Crystal, Symmetry, Functional, Remark, Result
SrPtPuO6, P-31c, r2SCAN meta-GGA, -, Pu atomic magnetic moment μ(Pu) 2.14 μB; O atomic magnetic moment μ(O) -0.08 μB
L12 NbRh3, -, r2SCAN meta-GGA, -, vibrational free energy F_vib at T = 50 K 32 meV atom⁻¹; vibrational free energy F_vib at T = 100 K 29 meV atom⁻¹; vibrational free energy F_vib at T = 200 K 13 meV atom⁻¹; vibrational free energy F_vib at T = 298 K -14 meV atom⁻¹; vibrational free energy F_vib at T = 600 K -141 meV atom⁻¹; vibrational free energy F_vib at T = 1000 K -368 meV atom⁻¹
Sc2Zn16Ge, R3m, r2SCAN meta-GGA, -, elastic stiffness C11 159 GPa; elastic stiffness C12 61.2 GPa; elastic stiffness C13 55.9 GPa; elastic stiffness C33 195 GPa; elastic stiffness C44 63.9 GPa; elastic stiffness C14 0.6 GPa
Fm-3m Ag(111) on R-3m Sb2Te2Se(0001), -, r2SCAN+rVV10, this method failed a lab check: work of separation, work of separation W_sep 0.765 J/m^2